Simulation summary

W2MoSi (P42/mmc) by PBEsol+DMFT => largest screened d-shell local moment in the paramagnetic phase 0.017 μ_B, largest instantaneous d-shell moment m$_{inst}$ 1.731 μ_B, effective mass enhancement 1.032
Sr3Cu2Sc2O5S2 (I4/mmm), electrons by HSE06 + spin-orbit coupling => S (900 K, doping 1e+18 cm⁻³) -519 μV K⁻¹, S (900 K, doping 1e+19 cm⁻³) -323 μV K⁻¹, S (900 K, doping 1e+20 cm⁻³) -146 μV K⁻¹